SevenNet-0 (machine-learned potential) run on TiTaNbO6 (C2/m) finished: unit cell volume (36 atoms) = 425.2 Å³
GGA-PBEsol run on Li2LaBiSeS3 (Pm) finished: unit cell volume = 177.6 Å³, number of atoms in the cell = 8
PBE0 run on Rb(H2SeO3)(HSeO3) (P212121) finished: unit cell volume = 704.2 Å³, number of formula units Z = 4
PET-MAD-S 1.6 (machine-learned potential) run on W3Ge4Si2 (C222) finished: cell volume = 258.5 Å³, number of atoms in the cell = 18
GGA-PBEsol run on CdHg2MgTe4 (I-4) finished: unit cell volume = 545.8 Å³, number of formula units Z = 2, volume per atom = 34.11 Å³
r2SCAN+rVV10 run on CuTiO2(TeO3) (P21/c) finished: unit cell volume (Z = 4) = 401.9 Å³
LAK run on IrCu (I41/amd) finished: cell volume V = 108.1 Å³, number of atoms in the cell = 8, volume per atom = 13.51 Å³
GGA-PBEsol run on Cr2AlB2 (Cmmm) finished: volume of the conventional unit cell = 92.42 Å³, number of atoms in the cell = 10
GGA-PBE run on AuCuCd2Pb2 (F222) finished: conventional cell volume = 555.2 Å³, number of formula units Z = 4
PET-MAD-S 1.6 (machine-learned potential) run on Cs2CaMgSb2 (P-4m2) finished: volume of the unit cell = 238.7 Å³, number of formula units Z = 1
r²SCAN run on Sn2PS (R-3m) finished: volume of the conventional unit cell (hexagonal axes) = 272.2 Å³, number of atoms in the cell = 12, volume per atom = 22.68 Å³
WC run on La2O2Se (P-3m1) finished: volume of the conventional unit cell = 101.0 Å³, number of formula units Z = 1
MACE-MPA-0 (machine-learned potential) run on Ti2NbSi6 (C222) finished: volume of the conventional unit cell = 256.8 Å³, number of formula units Z = 2, volume per atom = 14.26 Å³
r²SCAN run on TaNbN2 (P3m1) finished: unit-cell volume = 104.5 Å³, number of formula units Z = 2
r²SCAN run on GaAl2BAs4 (P3m1) finished: unit cell volume (Z = 1) = 164.8 Å³, volume per atom = 20.60 Å³
r²SCAN run on Eu3MnAlS7 (P63) finished: volume of the conventional unit cell = 541.0 Å³, number of atoms in the cell = 24, volume per atom = 22.54 Å³
PET-OMat-S (machine-learned potential) run on YCdGa (Cmcm) finished: cell volume = 271.8 Å³, number of atoms in the cell = 12
r²SCAN run on orthorhombic MnNiGe (Pnma) finished: cell volume V (12 atoms) = 158.0 Å³
r2SCAN+D4 run on GeAs (I4mm) finished: cell volume V = 80.36 Å³, number of formula units Z = 2
MS-PBEl run on Ni3PdZn8 (Pm-3m) finished: volume of the conventional unit cell (Z = 1) = 184.1 Å³
r2SCAN+rVV10 run on Cs2Ba2SrO4 (R3m) finished: cell volume V (hexagonal axes) = 625.6 Å³, number of atoms in the cell = 27
r²SCAN run on BaSr4La (Amm2) finished: unit-cell volume = 641.1 Å³, number of atoms in the cell = 12
SevenNet-0+D3(BJ) (machine-learned potential) run on As4SO7 (P-1) finished: unit cell volume = 403.9 Å³, number of formula units Z = 2
DFT-LDA run on Re2MoO9 (P4/mmm) finished: conventional cell volume (12 atoms) = 158.9 Å³